(1 1 0)-oriented half-Heusler TaFeSb surface by RPBE -> adsorption energy of H by RPBE -0.89 eV